DFT results

r²SCAN run on TiPd2Au2 in P21/m finished: mean Bader atomic volume of titanium = 9.8 Å3, mean Bader atomic volume of palladium = 16.6 Å3, mean Bader atomic volume of gold = 18.4 Å3
r2SCAN+rVV10 run on Fr2TlBr3 in C2/m finished: mean Bader atomic volume of francium = 45.3 Å3, mean Bader atomic volume of thallium = 35.2 Å3, mean Bader atomic volume of bromine = 45.2 Å3
r²SCAN run on URhSi in Pnma finished: mean Bader atomic volume of uranium = 20.1 Å3, mean Bader atomic volume of rhodium = 18.7 Å3, mean Bader atomic volume of silicon = 15.3 Å3
r²SCAN run on ZrTi4Ga2 in Cmmm finished: mean Bader atomic volume of zirconium = 17.1 Å3, mean Bader atomic volume of titanium = 15.3 Å3, mean Bader atomic volume of gallium = 22.9 Å3
r²SCAN run on BaHg2TcF8 in P-1 finished: mean Bader atomic volume of barium = 24.5 Å3, mean Bader atomic volume of mercury = 27.7 Å3, mean Bader atomic volume of technetium = 10.3 Å3, mean Bader atomic volume of fluorine = 14.8 Å3
r²SCAN run on ScNiZnIn in F-43m finished: mean Bader atomic volume of scandium = 11.1 Å3, mean Bader atomic volume of nickel = 17.5 Å3, mean Bader atomic volume of zinc = 16.4 Å3, mean Bader atomic volume of indium = 19.8 Å3
r²SCAN run on TiNb14V in P4/mmm finished: mean Bader atomic volume of titanium = 12.1 Å3, mean Bader atomic volume of niobium = 18.4 Å3, mean Bader atomic volume of vanadium = 14.3 Å3
r²SCAN run on Ba2Pt4ZnGa3 in P-4m2 finished: mean Bader atomic volume of barium = 23.9 Å3, mean Bader atomic volume of platinum = 25.5 Å3, mean Bader atomic volume of zinc = 14.5 Å3, mean Bader atomic volume of gallium = 15.0 Å3
r²SCAN run on ordered Mg1.5Zn0.5Ag in P4/mmm finished: mean Bader atomic volume of magnesium = 6.3 Å3, mean Bader atomic volume of silver = 29.9 Å3, mean Bader atomic volume of zinc = 28.1 Å3
r²SCAN run on Ta2Co3Ru in P63/mmc finished: mean Bader atomic volume of tantalum = 14.2 Å3, mean Bader atomic volume of cobalt = 11.7 Å3, mean Bader atomic volume of ruthenium = 16.5 Å3
r2SCAN+rVV10 run on C32H34N4O2 in P-1 finished: mean Bader atomic volume of carbon = 10.3 Å3, mean Bader atomic volume of hydrogen = 6.7 Å3, mean Bader atomic volume of oxygen = 17.6 Å3, mean Bader atomic volume of nitrogen = 11.6 Å3
r²SCAN run on ScMgGa2 in P4/mmm finished: mean Bader atomic volume of scandium = 12.2 Å3, mean Bader atomic volume of magnesium = 6.5 Å3, mean Bader atomic volume of gallium = 26.5 Å3
r2SCAN+rVV10 run on Na3Ba2SrBiSb2 in Amm2 finished: mean Bader atomic volume of sodium = 11.0 Å3, mean Bader atomic volume of barium = 31.9 Å3, mean Bader atomic volume of strontium = 23.6 Å3, mean Bader atomic volume of bismuth = 68.2 Å3, mean Bader atomic volume of antimony = 59.5 Å3
r²SCAN run on VRh2Zn in Fm-3m finished: mean Bader atomic volume of vanadium = 9.4 Å3, mean Bader atomic volume of rhodium = 16.8 Å3, mean Bader atomic volume of zinc = 10.7 Å3
r²SCAN run on LaNb2Ru2 in I4/mmm finished: mean Bader atomic volume of lanthanum = 22.3 Å3, mean Bader atomic volume of niobium = 16.4 Å3, mean Bader atomic volume of ruthenium = 24.5 Å3
r²SCAN run on NiPd2Cu2 in C2/m finished: mean Bader atomic volume of nickel = 11.2 Å3, mean Bader atomic volume of palladium = 15.3 Å3, mean Bader atomic volume of copper = 11.2 Å3
r2SCAN+rVV10 run on C16H26Cl2N4O4Pt in P-1 finished: mean Bader atomic volume of nitrogen = 9.5 Å3, mean Bader atomic volume of hydrogen = 6.1 Å3, mean Bader atomic volume of platinum = 13.3 Å3, mean Bader atomic volume of carbon = 8.0 Å3, mean Bader atomic volume of oxygen = 16.0 Å3, mean Bader atomic volume of chlorine = 32.7 Å3
r2SCAN+rVV10 run on Cs6H4S in Cmcm finished: mean Bader atomic volume of cesium = 41.7 Å3, mean Bader atomic volume of hydrogen = 19.4 Å3, mean Bader atomic volume of sulfur = 41.8 Å3
r²SCAN run on ScPd12In3 in P4/mmm finished: mean Bader atomic volume of scandium = 9.8 Å3, mean Bader atomic volume of palladium = 16.7 Å3, mean Bader atomic volume of indium = 14.6 Å3
r²SCAN run on 2H-aluminium nitride finished: mean Bader atomic volume of aluminum = 3.8 Å3, mean Bader atomic volume of nitrogen = 17.0 Å3
r²SCAN run on HfZrNiRh in F-43m finished: mean Bader atomic volume of hafnium = 14.1 Å3, mean Bader atomic volume of zirconium = 13.7 Å3, mean Bader atomic volume of nickel = 17.1 Å3, mean Bader atomic volume of rhodium = 22.4 Å3
r²SCAN run on Na2SrGeS4 in R3c finished: mean Bader atomic volume of sodium = 9.5 Å3, mean Bader atomic volume of strontium = 19.5 Å3, mean Bader atomic volume of germanium = 12.4 Å3, mean Bader atomic volume of sulfur = 33.9 Å3
r²SCAN run on Nd2HgO4 in C2/m finished: mean Bader atomic volume of neodymium = 16.7 Å3, mean Bader atomic volume of mercury = 24.5 Å3, mean Bader atomic volume of oxygen = 14.8 Å3
r2SCAN+rVV10 run on Ta4MoSe10 in R3m finished: mean Bader atomic volume of tantalum = 13.8 Å3, mean Bader atomic volume of molybdenum = 14.5 Å3, mean Bader atomic volume of selenium = 26.0 Å3
r²SCAN run on ScNi4Si2 in P42/mnm finished: mean Bader atomic volume of scandium = 10.4 Å3, mean Bader atomic volume of nickel = 12.5 Å3, mean Bader atomic volume of silicon = 13.4 Å3
r2SCAN+rVV10 run on Fr2PdI2Cl4 in I4/mmm finished: mean Bader atomic volume of francium = 41.0 Å3, mean Bader atomic volume of palladium = 15.5 Å3, mean Bader atomic volume of iodine = 40.6 Å3, mean Bader atomic volume of chlorine = 29.3 Å3
r2SCAN+rVV10 run on C11H8BrHgI2N3O in C2/m finished: mean Bader atomic volume of mercury = 25.2 Å3, mean Bader atomic volume of carbon = 9.6 Å3, mean Bader atomic volume of oxygen = 18.5 Å3, mean Bader atomic volume of nitrogen = 14.2 Å3, mean Bader atomic volume of hydrogen = 6.4 Å3, mean Bader atomic volume of iodine = 48.1 Å3
r²SCAN run on Ca3PdAg in P21/c finished: mean Bader atomic volume of calcium = 17.3 Å3, mean Bader atomic volume of palladium = 42.7 Å3, mean Bader atomic volume of silver = 46.0 Å3
r2SCAN+rVV10 run on CsTiSe2S in P-1 finished: mean Bader atomic volume of cesium = 38.0 Å3, mean Bader atomic volume of titanium = 10.0 Å3, mean Bader atomic volume of selenium = 35.8 Å3, mean Bader atomic volume of sulfur = 31.3 Å3
r2SCAN+rVV10 run on SrLaCuTeS2 in Cmcm finished: mean Bader atomic volume of strontium = 20.2 Å3, mean Bader atomic volume of lanthanum = 21.6 Å3, mean Bader atomic volume of copper = 14.8 Å3, mean Bader atomic volume of tellurium = 42.1 Å3, mean Bader atomic volume of sulfur = 33.4 Å3
r²SCAN run on Ca3Au2In9 in Immm finished: mean Bader atomic volume of calcium = 15.5 Å3, mean Bader atomic volume of gold = 27.1 Å3, mean Bader atomic volume of indium = 27.4 Å3
r²SCAN run on U2Mn2C3 in C2/m finished: mean Bader atomic volume of uranium = 17.4 Å3, mean Bader atomic volume of manganese = 9.4 Å3, mean Bader atomic volume of carbon = 10.4 Å3